Simulation summary

[r2SCAN] As3O9Sc (Cc), at 300 K: phonon frequency at 50% of cumulative κ_lat (grain size 100 nm) = 44 cm-1, phonon frequency at 90% of cumulative κ_lat (grain size 100 nm) = 212 cm-1
[r2SCAN+U] KCoO2 (P4/nmm), at 600 K: phonon frequency at 50% of cumulative κ_lat (grain size 100 nm) = 88 cm-1, phonon frequency at 90% of cumulative κ_lat (grain size 100 nm) = 388 cm-1
[r2SCAN+U] Na2NiO2 (Cmc21), at 600 K: phonon frequency at 50% of cumulative κ_lat (grain size 100 nm) = 121 cm-1, phonon frequency at 90% of cumulative κ_lat (grain size 100 nm) = 302 cm-1
[r2SCAN+U] SrNi(SO4)2 (R-3), at 600 K: phonon frequency at 50% of cumulative κ_lat (grain size 100 nm) = 75 cm-1, phonon frequency at 90% of cumulative κ_lat (grain size 100 nm) = 232 cm-1
[r2SCAN] Ca5MgS6 (C2/m), at 300 K: phonon frequency at 50% of cumulative κ_lat (grain size 100 nm) = 107 cm-1, phonon frequency at 90% of cumulative κ_lat (grain size 100 nm) = 231 cm-1
[r2SCAN] BBiO3 (P21/c), at 300 K: phonon frequency at 50% of cumulative κ_lat (grain size 100 nm) = 54 cm-1, phonon frequency at 90% of cumulative κ_lat (grain size 100 nm) = 300 cm-1
[r2SCAN+U] CaMg6O8V (P4/mmm), at 300 K: phonon frequency at 50% of cumulative κ_lat (grain size 100 nm) = 160 cm-1, phonon frequency at 90% of cumulative κ_lat (grain size 100 nm) = 335 cm-1
[r2SCAN+rVV10] CuLa3Se7Sn (P63), at 300 K: phonon frequency at 50% of cumulative κ_lat (grain size 100 nm) = 33 cm-1, phonon frequency at 90% of cumulative κ_lat (grain size 100 nm) = 93 cm-1
[r2SCAN+U] Mg6MnNiO8 (P4/mmm), at 600 K: phonon frequency at 50% of cumulative κ_lat (grain size 100 nm) = 153 cm-1, phonon frequency at 90% of cumulative κ_lat (grain size 100 nm) = 347 cm-1
[r2SCAN] double perovskite O6SbSr2Tm, at 600 K: phonon frequency at 50% of cumulative κ_lat (grain size 100 nm) = 63 cm-1, phonon frequency at 90% of cumulative κ_lat (grain size 100 nm) = 236 cm-1
[r2SCAN+rVV10] Ag3As2K3 (R-3m), at 300 K: phonon frequency at 50% of cumulative κ_lat (grain size 100 nm) = 38 cm-1, phonon frequency at 90% of cumulative κ_lat (grain size 100 nm) = 124 cm-1
[r2SCAN] Ag4Bi2O5 (Pnna), at 300 K: phonon frequency at 50% of cumulative κ_lat (grain size 100 nm) = 30 cm-1, phonon frequency at 90% of cumulative κ_lat (grain size 100 nm) = 314 cm-1